DFT results

With rigid-ion Morse (force field), we obtain for Ca2Ti2SnO8 (C2/m) a lowest optical phonon at the zone centre (negative if imaginary) of 117.6 cm⁻¹.
With DFT (r2SCAN), we obtain for La2MnN3 (Immm) a field gradient Vzz (La) of -3.41 ×10²¹ V/m², a field gradient's asymmetry (La) of 0.05, a quadrupole coupling size (La) of 17.0 MHz, a highest NQR line (La) of 3.64 MHz, a field gradient Vzz (Mn) of 13.8 ×10²¹ V/m² and a field gradient's asymmetry (Mn) of 0.04.
With r2SCAN+U, we obtain for orthorhombic Ca1 Cr1 Ni1 O9 P2 (Pnma, orthorhombic) an electron mass (along b) of 7.3 m_e.
With DFT (r2SCAN), we obtain for tetragonal Co1 Ru2 Ta1 (P4/mmm, tetragonal) (remark: With all its spins parallel, the crystal lies 26 meV per spin above this order in r2SCAN, which is far less than in the model. So its spins don't follow the model, and none of these values can be relied on) a magnon bandwidth of 239 meV.